First-principles data

Within r2SCAN+rVV10, Zr2Co2SnTe (space group No. 26) is found to have a computed E_gap of 0.00 eV.
Within r2SCAN+U, Mn2Fe3Cr(PO4)6 (space group P1) is found to have an E_form of -2.24 eV/atom.
Within r2SCAN+rVV10 with HSE06 band edges, cubic PdSb2(110) on a cubic CaF2(110) substrate (remark: this method failed a lab check: a barrier's change between two metals on one substrate) is found to have an n-SBH of 4.24 eV and a p-SBH of 5.25 eV.
Within r2SCAN+U, CoPuO4 (space group No. 65) is found to have a magnetic moment per atom of 0.00 Bohr magnetons per atom.
ScInO3 (space group No. 62) was studied in r²SCAN (remark: has imaginary modes; without LO-TO splitting), where its highest optical phonon frequency at Γ equals 663 1/cm.
YCoTeO6 (space group P-31c) was studied in r2SCAN+U, where its rate of change of the band gap with pressure equals 15.4 meV/GPa, its computed hydrostatic deformation potential of the gap (dE_g/dlnV) equals -2.58 eV, its computed slope of the minimum direct gap vs. ln(V/V_0) equals -2.68 eV and its B equals 167 GPa.
MgPdAuSn (space group No. 216) was studied in r²SCAN, where its shear modulus G equals 22.4 GPa, its elastic modulus equals 62.8 GPa, its Poisson's ratio equals 0.40, its volumetric mass density equals 10.4 g/cm^3, its B equals 106 GPa and its universal anisotropy equals 5.8.
Within HSE, RbLiBe2Cl6 (space group No. 148) is found to have a computed min. direct gap of 7.24 eV and a computed SOC-corrected band gap of 7.14 eV.